Calculated properties

- rhombohedral BiPbTe<sub>2</sub> (space group No. 166): r2SCAN+rVV10 total spin moment 0.00 μB per formula unit
- tetragonal FeN<sub>2</sub>U<sub>2</sub> (space group No. 139): r²SCAN total spin moment 2.93 μB per formula unit
- tetragonal Al<sub>2</sub>Co<sub>4</sub>MoTa (space group No. 123): LDA (VWN) (remark: another spin order may be lower) total spin moment 3.70 μB per formula unit
- Hf3Co2Si3 (space group Cmcm): r²SCAN total spin moment 1.31 μB per formula unit
- tetragonal OsSbTcTi (space group No. 129): r2SCAN+rVV10 total spin moment 0.00 μB per formula unit
- tetragonal Ni<sub>2</sub>Si<sub>2</sub>U (space group No. 139): r²SCAN total spin moment 0.00 μB per formula unit
- cubic Cl<sub>6</sub>LiTl<sub>2</sub>Y (space group No. 225): HSE06 total spin moment 0.00 μB per formula unit
- orthorhombic CaF<sub>6</sub>MnSr (space group No. 41): PBE+U total spin moment 0.00 μB per formula unit